crystal	symmetry	method	result
NbFe4	I4/mmm	PET-OMat-S (machine-learned potential)	volume of the conventional unit cell 128.4 Å³; number of atoms in the cell 10; volume per atom 12.84 Å³
TiRh2Ge	I4/mmm	HSE12	cell volume V (Z = 2) 110.7 Å³
ScGa2AlN4	P3m1	WC	unit cell volume 96.50 Å³; number of atoms in the cell 8
WOCl3	C2/m	rev-vdW-DF2	volume of the conventional unit cell (Z = 4) 438.0 Å³